Calculated properties

* Ga3AlN4 (Cm), Ga on Al's site, in the growth that favours it most: r²SCAN with HSE06 band edges defect formation energy with EF halfway between the VBM and CBM 0.04 eV
* low cordierite Mg2Al4Si5O18, H(i) center, at the allowed chemical potentials that minimize its formation energy: r²SCAN with HSE06 band edges defect formation energy with EF halfway between the VBM and CBM 1.46 eV
* LiSi2N3 (Cmc21), Si(N) center, 4a site at x = 0, y = 0.23, z = 0.57, growth conditions giving the lowest defect formation energy: r²SCAN with HSE06 band edges (remark: further charges may be stable) defect formation energy with EF halfway between the VBM and CBM 4.81 eV
* MgCd3Te4 (Amm2), Mg vacancy, in the growth that favours it most: r²SCAN+rVV10 with HSE06 band edges (remark: further charges may be stable) defect formation energy with EF halfway between the VBM and CBM 1.26 eV
* As2SeS2 (P21/c), F(S) center, 4e site at (0.37, 0.63, 0.38), most favorable growth conditions for the defect: r²SCAN+rVV10 with HSE06 band edges (remark: further charges may be stable) defect formation energy with EF halfway between the VBM and CBM 0.81 eV
* zircon-type ErPO4, Mg(Er) center, at the allowed chemical potentials that minimize its formation energy: r²SCAN with HSE06 band edges (remark: further charges may be stable) defect formation energy with EF halfway between the VBM and CBM -0.63 eV
* Fe3Al2Si3 (P-1), H(i) center, at the allowed chemical potentials that minimize its formation energy: r²SCAN with HSE06 band edges (remark: further charges may be stable) defect formation energy with EF halfway between the VBM and CBM 1.45 eV
* NdBi2O4I (P4/mmm), F on O's site, in the growth that favours it most: r²SCAN with HSE06 band edges (remark: further charges may be stable) defect formation energy with EF halfway between the VBM and CBM -0.39 eV
* AgCu2PSe4 (I-42m), Tb on Ag's site, in the growth that favours it most: r²SCAN with HSE06 band edges (remark: further charges may be stable) defect formation energy with EF halfway between the VBM and CBM 2.44 eV
* monoclinic Li3BN2, Ce(Li) center, 4e site at (0.25, 0.52, 0.5), most favorable growth conditions for the defect: r²SCAN with HSE06 band edges (remark: further charges may be stable) defect formation energy with EF halfway between the VBM and CBM 2.21 eV
* cinnabar-type HgTe, Te(i) center, at the allowed chemical potentials that minimize its formation energy: r²SCAN+rVV10 with HSE06 band edges defect formation energy with EF halfway between the VBM and CBM 1.52 eV
* ε-Ag2V4O11 (C2/m), interstitial H, in equilibrium with the phases into which the crystal would decompose: r²SCAN with HSE06 band edges defect formation energy with EF halfway between the VBM and CBM -0.27 eV
* Ba2CaTe3 (P-3m1), Te(i) center, at the allowed chemical potentials that minimize its formation energy: r²SCAN+rVV10 with HSE06 band edges defect formation energy with EF halfway between the VBM and CBM 0.82 eV
* SrMg2N2 (P-3m1), C on N's site, in the growth that favours it most: r²SCAN with HSE06 band edges defect formation energy with EF halfway between the VBM and CBM 2.89 eV
* CaPt3O6 (Cmmm), N(O) center, Wyckoff site 8p, x = 0.21, y = 0.37, z = 0, growth conditions that most favour this defect: r²SCAN with HSE06 band edges (remark: further charges may be stable) defect formation energy with EF halfway between the VBM and CBM 2.22 eV
* CsNb4Br11 (Pmma), Br vacancy, site 2f at 0.25 0.5 0.58, in the growth that favours it most: r²SCAN+rVV10 with HSE06 band edges (remark: further charges may be stable) defect formation energy with EF halfway between the VBM and CBM 1.62 eV